Calculated properties

- zirconium disulfide (space group #11): MS0 volume of the conventional unit cell (6 atoms) 124.6 Å³
- Sr5In2Bi6 (space group Pbam): r²SCAN+rVV10 cell volume (Z = 2) 925.1 Å³, volume per atom 35.58 Å³
- Ti2VPd3Ge3 (space group Amm2): DFT (r2SCAN) (remark: not the ground state; doubtful) unit cell volume 274.4 Å³, number of formula units Z 2
- calcium titanate (space group #161): PET-OMAD-S+D3(BJ) (machine-learned potential) unit cell volume (hexagonal axes, Z = 6) 327.9 Å³
- Bi7Ga2O11 (space group Aem2): DFT (r2SCAN) unit cell volume (Z = 4) 1370 Å³, volume per atom 17.12 Å³
- ordered Ba0.5Ca0.5Se (space group #194): N12 volume of the unit cell 239.7 Å³, number of atoms in the cell 8
- PtRh5V2 (space group #38): DFT (r2SCAN) unit cell volume 217.6 Å³, number of formula units Z 2, volume per atom 13.60 Å³
- AlCa3AsO3 (space group #194): DFT (LDA) cell volume V 298.8 Å³, number of atoms in the cell 16, volume per atom 18.67 Å³
- Mo2TaO6 (space group #102): r²SCAN+U cell volume V 213.1 Å³, number of atoms in the cell 18
- Pb3AlHf8 (space group #89): DFT (r2SCAN) unit cell volume (Z = 1) 269.4 Å³
- V2Mn2GeSi (space group #99): DFT-PBEsol (remark: not the ground state) volume of the unit cell 75.97 Å³, number of formula units Z 1
- HfCaN2 (space group #96): DFT (r2SCAN) unit cell volume 213.8 Å³, number of atoms in the cell 16
- Hg2MgSTe2 (space group #1): PET-OMat-S+D3(BJ) (machine-learned potential) volume of the conventional unit cell 185.1 Å³, number of atoms in the cell 6
- HgNa2S2 (space group #139): DFT-PBE volume of the unit cell 269.3 Å³, number of atoms in the cell 10
- Cu4NbLi (space group #216): PET-OMat-S (machine-learned potential) volume of the conventional unit cell 321.5 Å³, number of atoms in the cell 24
- ordered GaP0.4As0.6 (space group #160): GFN1-xTB (tight binding) cell volume V (hexagonal axes, 30 atoms) 700.7 Å³